Simulation summary

| Crystal | Space group | Functional | Result |
|---|---|---|---|
| tungsten cobalt phosphide WCoP | P2₁/m, no. 11 | r2SCAN | ⟨V_Bader⟩(W) 13.3 Å3; ⟨V_Bader⟩(Co) 9.8 Å3; ⟨V_Bader⟩(P) 12.8 Å3 |
| yttrium hafnium sulfide YHf₄S₈ | R3̄m, no. 166 | r2SCAN | ⟨V_Bader⟩(Y) 14.6 Å3; ⟨V_Bader⟩(Hf) 12.6 Å3; ⟨V_Bader⟩(S) 27.8 Å3 |
| intermetallic La₂Ni₂Al | Immm, no. 71 | r2SCAN | ⟨V_Bader⟩(La) 23.0 Å3; ⟨V_Bader⟩(Ni) 20.3 Å3; ⟨V_Bader⟩(Al) 17.6 Å3 |
| BiSF | P3m1, no. 156 | r2SCAN+rVV10 | ⟨V_Bader⟩(Bi) 20.3 Å3; ⟨V_Bader⟩(S) 27.1 Å3; ⟨V_Bader⟩(F) 12.7 Å3 |
| Zr₆C₃ON₂ | C2/m, no. 12 | r2SCAN | ⟨V_Bader⟩(Zr) 11.7 Å3; ⟨V_Bader⟩(C) 14.2 Å3; ⟨V_Bader⟩(O) 12.2 Å3; ⟨V_Bader⟩(N) 13.2 Å3 |
| BaHgF4 | C2/c | r2SCAN | ⟨V_Bader⟩(Ba) 23.8 Å3; ⟨V_Bader⟩(Hg) 19.8 Å3; ⟨V_Bader⟩(F) 15.7 Å3 |
| strontium calcium silver nitride Sr₂CaAgN | P4/mmm, no. 123 | r2SCAN+rVV10 | ⟨V_Bader⟩(Sr) 21.5 Å3; ⟨V_Bader⟩(Ca) 16.5 Å3; ⟨V_Bader⟩(Ag) 50.6 Å3; ⟨V_Bader⟩(N) 21.4 Å3 |
| rubidium lithium thallium fluoride Rb₃LiTl₂F₉ | P3̄m1, no. 164 | r2SCAN | ⟨V_Bader⟩(Rb) 25.1 Å3; ⟨V_Bader⟩(Li) 3.2 Å3; ⟨V_Bader⟩(Tl) 16.5 Å3; ⟨V_Bader⟩(F) 15.6 Å3 |
| rubidium scandium chromium oxide RbScCr₂O₈ | C2/m, no. 12 | r2SCAN | ⟨V_Bader⟩(Rb) 27.0 Å3; ⟨V_Bader⟩(Sc) 8.4 Å3; ⟨V_Bader⟩(Cr) 7.3 Å3; ⟨V_Bader⟩(O) 17.9 Å3 |
| intermetallic CaAu₄ZnGa₂ | R3̄m, no. 166 | r2SCAN | ⟨V_Bader⟩(Ca) 13.9 Å3; ⟨V_Bader⟩(Au) 23.7 Å3; ⟨V_Bader⟩(Zn) 10.9 Å3; ⟨V_Bader⟩(Ga) 15.9 Å3 |
| Y2CoAl4Ge2 | I4/mmm | r2SCAN | ⟨V_Bader⟩(Y) 16.3 Å3; ⟨V_Bader⟩(Co) 32.3 Å3; ⟨V_Bader⟩(Al) 9.3 Å3; ⟨V_Bader⟩(Ge) 31.1 Å3 |
| scandium niobium arsenide ScNbAs | Pnma, no. 62 | r2SCAN | ⟨V_Bader⟩(Sc) 11.7 Å3; ⟨V_Bader⟩(Nb) 19.2 Å3; ⟨V_Bader⟩(As) 24.0 Å3 |